First-principles data

[PBEsol] Ag6Sn in R-3m: enthalpy of formation = 0.00 eV per atom
[r2SCAN] Ag4AuZn8 in #25: Im ε_inter at ħω = 3 eV = 8.7, Im ε_inter at ħω = 5 eV = 2.9
[r²SCAN + spin-orbit coupling] Mg2CoPt9 in #123: magnetocrystalline anisotropy energy per unit volume = 1.42 MJ/m³, E_MAE = 1.6 meV per magnetic atom
[r²SCAN+rVV10 with HSE06 band edges] K3BAs2 in #15, O_As center: unpaired electron count at charge +1 = 0.00, unpaired electron count at charge 0 = 1, unpaired electron count at charge -1 = 0.00
[r2SCAN] Hf6N in #163: intraband plasma frequency = 2.36 eV, √⟨v_F²⟩ = 2.51 ×10⁵ m/s, bulk resistivity × electron mean free path = 24.3 ×10⁻¹⁶ Ω m², minimum plasma frequency = 2.01 eV, maximum plasma frequency = 2.93 eV, product of bulk resistivity and mean free path (ρ0λ) along the optimal axis = 15.8 ×10⁻¹⁶ Ω m²
[r²SCAN+rVV10] Ba2Cd2As3 in #12, absolute temperature 300 K: phonon frequency below which 50% of the heat is carried = 31 cm⁻¹, phonon frequency below which 90% of the heat is carried = 84 cm⁻¹
[HSE06] InVO4 in Cmcm: computed Eg = 4.71 eV
[r2SCAN] Ta4Ir5Sb5 in #82: wavenumber of the highest-lying longitudinal polar phonon = 232 cm⁻¹
[r2SCAN] AgAl3O5 in #12: cell volume per atom = 10.5 Å³ per atom
[r2SCAN] Sr3Pt2O6 in #15, absolute temperature 600 K: median mean free path (MFP) of heat-conducting phonons = 13 nm, median phonon group velocity (heat-carrying modes) = 2.4 km s⁻¹, median phonon lifetime (heat-carrying modes) = 5.1 ps
[HSE06] TaS2Br in #63: computed energy band gap of an isolated layer = 1.58 eV
[r2SCAN] SrZnAsF in #129: cell volume per atom = 19.2 Å³ per atom
[r2SCAN] BaLa2O4 in #63, absolute temperature 300 K: median mean free path (MFP) of heat-conducting phonons = 9.8 nm, median phonon group velocity (heat-carrying modes) = 2.4 km s⁻¹, median phonon lifetime (heat-carrying modes) = 4.4 ps
[HSE06] TiNbCo2NiAl in #12: computed Eg = 0.00 eV
[WC] CsCaBiBr6 in #162 (remark: doubtful: it includes the strain energy of another functional's geometry): enthalpy of formation = -1.63 eV per atom
[vdW-DF-cx] L12 Cu3Au: c33 = 204 GPa, c44 = 76.9 GPa, c66 = 76.9 GPa; vs expt.: C44 68 GPa (L1_2, single crystal, 298 K)
[SCAN] MgYLu2O in #123: N(E) within ~0.2 eV of EF = 0.491 states/eV per atom
[HSE06] Ga4Al2AsSb5 in #5: mean bond length at the Ga site for 4-fold coordination = 2.633 angstrom
[PBEsol] B6As5N in #157: mh* (harmonic average over directions) = 0.342 m_0, Hill-averaged shear modulus GH = 143.7 GPa, Young's modulus E in the Hill approximation = 332.6 GPa, ω_max(Γ) of the simulation cell = 819.3 cm⁻¹, energy of mixing ΔE_mix (reference states: BN and BAs, both in space group P63mc) = 201.8 meV/atom, νH = 0.158
[HSE06 + spin-orbit coupling] aluminum tetraoxycarbide in #36, conduction electrons: Seebeck coefficient S at T = 900 K and doping concentration 1e+18 cm⁻³ = -518 μV K⁻¹, Seebeck coefficient S at T = 900 K and doping concentration 1e+19 cm⁻³ = -322 μV K⁻¹, Seebeck coefficient S at T = 900 K and doping concentration 1e+20 cm⁻³ = -143 μV K⁻¹
[r2SCAN] CBBF in #155: largest linear electro-optic coefficient = 0.43 pm/V, maximum electro-optic figure of merit n³r = 1.48 pm/V, maximum electro-optic figure of merit n³r/ε (ε along the field) = 0.30 pm/V
[r2SCAN] Ni2Zn3Si in Fd-3m: D(EF) = 0.28 per eV per atom
[r2SCAN] BiMgO3 in #62: percentage of solar radiation absorbed by an opaque slab = 72 %, visible light transmission (VLT) through a 10 nm film = 66 %, width of the photon-energy range with hyperbolic dispersion = 0.45 eV, mean imaginary part of the interband dielectric function from 800 to 2500 nm = 4.8
[r²SCAN+rVV10] P63/mmc InGaO3(11-20) on Ia-3 Mg3P2(100): work of separation = 1.95 J m-2, shortest nearest-neighbor distance across the interface = 1.91 angstrom, interfacial dipole energy = -1.10 eV
[r²SCAN+rVV10] Rb2TaSBr5 in #107: single-crystal elastic constant C11 = 36.3 GPa, single-crystal elastic constant C12 = 6.3 GPa, single-crystal elastic constant C13 = 12.5 GPa, single-crystal elastic constant C33 = 24.6 GPa, single-crystal elastic constant C44 = 11.6 GPa, single-crystal elastic constant C66 = 4.9 GPa
[r2SCAN] AlSc3GaN5 in R3m: me* = 0.38 m_0
[PBEsol] MoPd3 in #166, under +2.25% shear between [1-100] and [11-20] (remark: without LO-TO splitting): top zone-centre optical mode = 240 cm⁻¹
[r2SCAN] Ag2Sc2GeO6 in #12, absolute temperature 300 K: 3rd-order/2nd-order force ratio in percent for thermal displacements with classical statistics = 16, four-phonon percentage of the total scattering rate of heat-carrying phonons = 16, coherence contribution to lattice thermal conductivity in percent = 3
[PET-MAD-S 1.6 (machine-learned potential)] Ca3MgN in #221: enthalpy of formation = -0.49 eV per atom
[HSE06] MgZrBi in #129: computed Eg = 0.00 eV
[r²SCAN + spin-orbit coupling] BaSeS2 in #113, mobile holes (h⁺): Seebeck coefficient S at T = 600 K and doping concentration 1e+18 cm⁻³ = 709 μV K⁻¹, Seebeck coefficient S at T = 600 K and doping concentration 1e+19 cm⁻³ = 511 μV K⁻¹, Seebeck coefficient S at T = 600 K and doping concentration 1e+20 cm⁻³ = 318 μV K⁻¹, Seebeck coefficient S at T = 600 K and doping concentration 1e+21 cm⁻³ = 151 μV K⁻¹
[r²SCAN + spin-orbit coupling] MgHgSn2P4 in #82, mobile holes (h⁺) (remark: The undoped crystal's own electrons and holes change the coefficient by 10 μV/K or more up to 10¹⁸ per cm³ at 900 K, and the second set's often at heavier doping and lower temperature too. Those values hang on the gap, and on giving electrons and holes the same relaxation time. r2SCAN usually makes a gap too narrow. HSE06 gives these bands a gap of 1.33 eV): maximum power factor per unit relaxation time (PF/τ) at 300 K = 16 ×10¹⁰ W/(m K² s), maximum power factor per unit relaxation time (PF/τ) at 600 K = 45 ×10¹⁰ W/(m K² s), maximum power factor per unit relaxation time (PF/τ) at 900 K = 75 ×10¹⁰ W/(m K² s)